Simulation summary

Ag3AsS4 (Pmn21), electrons by r2SCAN + SOC (remark: The undoped crystal's own electrons and holes change the coefficient by 10 μV/K or more up to 10¹⁸ per cm³ at 900 K, and the second set's often at heavier doping and lower temperature too. Those values hang on the gap, and on giving electrons and holes the same relaxation time. r2SCAN usually makes a gap too narrow. HSE06 gives these bands a gap of 1.56 eV) → absolute Seebeck coefficient S(T = 900 K) at doping level N = 1e+18 cm⁻³ -403 μV K⁻¹, absolute Seebeck coefficient S(T = 900 K) at doping level N = 1e+19 cm⁻³ -249 μV K⁻¹, absolute Seebeck coefficient S(T = 900 K) at doping level N = 1e+20 cm⁻³ -110 μV K⁻¹
Pb0.745Sr0.255S (Fm-3m), random alloy by HSE06 → calculated band-gap energy 1.77 eV
Nb₅W₄Fe (P4/mmm) by r²SCAN → total magnetic moment per atom 0.00 μB per atom
AgCuHgSnTe4 (I-4), at 8 GPa by PET-OMAD-S (machine-learned potential) → volume per atom 27.6 Å^3/atom
WFeCo₂ (P4/mmm), gold substituting for iron (Au_{Fe}), substituted fraction x = 1/8 by SevenNet-0 (machine-learned potential) → substitution energy E_sub 2.09 eV
Y₈Sb₃Te₄ (C2/m) by r2SCAN+rVV10 → total DOS at the Fermi energy calculated with SOC 0.45 per eV per atom
film of BaZnO₂(10-10) on Ca₃SiO(110) by r2SCAN+rVV10 → W_sep 2.02 J/m^2, minimum distance across the interface d_min 2.02 angstrom, interface dipole potential step ΔV 0.08 eV
barium aluminum tantalate (Ba₂AlTaO₆) (Fm-3m), +1.5% axial strain along [001] at fixed cross-section by CAM-B3LYP → calculated band-gap energy 8.26 eV
O₀.₆₆₆₇Ge₀.₃₃₃₃ glass, ruthenium substituting for germanium (Ru_{Ge}), site-averaged by HSE06 (remark: this method missed its lab check; a learned potential made the glass; only 1 of 6 sites gave a value) → -1 → -2 charge transition level above the valence band top, atoms fixed in the relaxed structure of charge state -1 6.44 eV, vertical (Franck–Condon) -1 → -2 transition level below the CBM -1.28 eV
InSnF₃ (Cmc2₁) by r2SCAN + SOC → valence-band spin splitting Δv 12 meV, conduction-band spin splitting 0.00 meV
NiRh₂Zn₃ (P-3m1) by r²SCAN → shear modulus G 74.2 GPa, Young's modulus 197 GPa, ν 0.32, theoretical density 9.98 g/cm³, inverse volume compressibility 187 GPa, universal anisotropy index A^U 1.3
LaTa₃O₉ (C2/m), titanium substituting for tantalum (Ti_{Ta}), 4i site at (0.42, 0, 0.26), under the growth conditions most favorable for the defect by r2SCAN with HSE06 band edges → defect formation energy at the valence band maximum (q = -1) 2.81 eV, defect formation energy at the valence band maximum (q = -2) 6.84 eV